Simulation summary

Formula; Space group; Case; Theory; Remark; Result
BaZnAl3; I4mm, #107; -; r2SCAN; -; "N_5d(EF) of Ba in states/(eV·Ba atom) 0.42; N_3d(EF) of Zn in states/(eV·Zn atom) 0.010; N_3p(EF) of Al in states/(eV·Al atom) 0.33"
K2Sb2STeSe2; P1, #1; -; PBEsol; doubtful; hole eff. mass (directional harmonic avg.) 0.426 m_0
GdFe2B2; I4/mmm; (101) surface, 10.0 Å film; PBEsol+DMFT; -; "long-time d-shell moment in the paramagnet (maximum over sites) 0.468 μB; highest instantaneous on-site magnetic moment of the d electrons 1.790 μB; quasiparticle mass enhancement 1.503"
InGa2P3; Cmc21, #36; -1.2% (100) biaxial strain; DSH; -; computed energy gap 2.17 eV
Zr5ZnSb3; P63/mcm, #193; -; r2SCAN; -; volume 21.0 Å^3/atom
Y2MgSe4 spinel; -; free carriers (electrons); HSE06 + SOC; -; maximum S²σ/τ at 900 K for abs(S) ≥ 100 μV/K 12 ×10¹⁰ W/(m K² s)
LuNb0.35Ta0.65O4; C2/c; random alloy; r2SCAN; -; formation energy -3.49 eV per atom
In15SnO24; C2, #5; -; r2SCAN; -; density of states at the Fermi energy 0.032 per eV per atom
Sr2In5Ga3; P-4m2, #115; -; r2SCAN; -; "dNN(In–Ga) 2.64 angstrom; dNN(Ga–Ga) 2.75 angstrom; dNN(In–In) 2.95 angstrom; dNN(Sr–In) 3.58 angstrom"
CdZnTe2; I-42d, #122; point defect Te_Zn; r2SCAN+rVV10 with HSE06 band edges; -; "transition level ε(+/2+) measured from the VBM 0.14 eV; transition level ε(+/2+) measured down from the CBM 1.74 eV; transition level ε(0/+) measured from the VBM 0.50 eV; donor ionization energy (0/+) 1.38 eV; acceptor ionization energy (-/0) 1.34 eV; transition level ε(-/0) measured down from the CBM 0.54 eV"
Fm-3m HfB12 (111) on top of Fd-3m Ti2C (111); -; -; r2SCAN+rVV10; -; "separation work 8.47 J m⁻²; d_min (film–substrate) 2.31 angstrom"
Ag2BiNi2V2O8(AsO4); I41/acd, #142; temperature: 150; Boltzmann equation in r2SCAN+U; -; "mean relative phonon linewidth at 150 K (BTE, r2SCAN+U) 2.50 %; wave-like tunneling fraction of the lattice thermal conductivity at 150 K from the Boltzmann transport equation with r2SCAN+U 39.00 %"
Ca3Zn3Ga8; Immm; -; r2SCAN; -; volume 18.8 Å^3/atom
R-3 CaSnF6 (01-12)/P63mc InN (10-10) heterojunction; -; -; r2SCAN+rVV10 with HSE06 band edges; -; "valence-band edge of CaSnF6 above that of InN -4.77 eV; conduction-band edge of CaSnF6 above that of InN 2.51 eV"
CaTiSiO5; C2/c; La on Ca's site; r2SCAN with HSE06 band edges; further charges may be stable; "zero-phonon transition energy for hole capture by the q = 0 defect 3.93 eV; Franck–Condon relaxation energy on hole trapping by the 0 charge state 0.94 eV; avg. phonon energy (h⁺ capture at q = 0) 94 meV; lower-bound estimate of the Huang–Rhys parameter S for hole trapping in charge state 0 10.0; classical barrier ΔEb for non-radiative hole capture in the 0 charge state 2.39 eV; PL band maximum ħω_max for radiative capture of a VBM hole in charge state 0 3.00 eV"
CsCuPuSe3; Cmcm, #63; -; r2SCAN+rVV10 shifted to the HSE06 gap; -; "static refractive index n(0) 2.83; electronic part of the relative permittivity (εel) 8.02; birefringence in the long-wavelength limit 0.828; birefringence at a wavelength of 589 nm 0.876; direct-transition absorption onset at α = 1 × 10⁴ cm⁻¹ 1.29 eV"